First-principles data

We ran DFT-r2SCAN on Hf2ZrN4 [Cmcm] and found that its net moment is 0.00 μB per formula unit.

When Ru2O5 [C2/c] is calculated with DFT-r2SCAN, the magnetic moment is 0.00 μB per formula unit.

When Ti13Co2 [P-1] is calculated with DFT-r2SCAN, the net moment is 0.00 μB per formula unit.

When Mn6In2N [P4/mmm] is calculated with DFT (LDA) (remark: another spin order may be lower), the net moment is 18.02 μB/formula unit.

We ran rMS-RPBEl on Sc2Mn2RuSn [C2/m] (remark: another spin order may be lower) and found that its net magnetic moment is 6.89 μB/formula unit.

When K4ZrO4 [P-43m] is calculated with DFT-HSE06, the total magnetic moment is 0.00 μB/formula unit.

We ran DFT-PBEsol on TiAg [Pm-3m] (remark: another spin order may be lower) and found that its net magnetic moment is 0.98 μB per formula unit.

When HoGa3 [P63/mmc] is calculated with DFT-r2SCAN (remark: 4f moments left out), the net magnetic moment per formula unit is 0.00 μB.

We ran DFT (LDA) on Ag2CuSiO4 [I-4] (remark: another spin order may be lower) and found that its net moment is 0.90 μB/formula unit.

When hexagonal gallium(II) telluride [P63/mmc] is calculated with r2SCAN+D4, the net magnetic moment is 0.00 μB/formula unit.

We ran DFT-r2SCAN on PtBe5 [F-43m] and found that its magnetic moment is 0.00 μB/formula unit.

We ran DFT-r2SCAN on Ca2V2O6F [P1] and found that its net magnetic moment is 0.00 μB per formula unit.